DFT results

Q: What does r²SCAN+rVV10 give for Sr6BiSb2I3 (C2/m, #12)?
A: The principal component of the electric field gradient at the bismuth site is 13.7 ×10²¹ V/m², the η of the EFG at Bi is 0.00, the Bi quadrupolar coupling constant CQ (absolute value) is 140 MHz, the frequency of the uppermost Bi NQR line is 23.3 MHz, the principal component of the electric field gradient at the antimony site is 6.04 ×10²¹ V/m² and the η of the EFG at Sb is 0.00.

Task: estimate the r2SCAN meta-GGA result for SrIr2Ge2 (I4/mmm).
Answer: Re(ε) at 633 nm 2.8 and ε2 at 633 nm 15

Task: estimate the r2SCAN meta-GGA result for CaY2Pd (P4/mmm, #123).
Answer: plasma frequency 3.96 eV, √⟨v_F²⟩ 4.47 ×10⁵ m/s, ρ0 × λ 15.2 ×10⁻¹⁶ Ω m², lowest Drude plasma frequency 3.70 eV, max. plasma freq. 4.44 eV and ρ0λ along the best axis 12.9 ×10⁻¹⁶ Ω m²

Q: What does r2SCAN meta-GGA give for Sr2Cu3O5 (Cmmm, #65)?
A: The rms displacement of Sr along the a axis at 298 K is 0.073 Å, the root mean square displacement (RMSD) of Sr along the crystallographic b axis at 298 K is 0.079 Å, the u_rms,∥c(Sr, 298 K) is 0.076 Å, the rms displacement of Cu along the a axis at 298 K is 0.061 Å, the root mean square displacement (RMSD) of Cu along the crystallographic b axis at 298 K is 0.060 Å and the u_rms,∥c(Cu, 298 K) is 0.096 Å.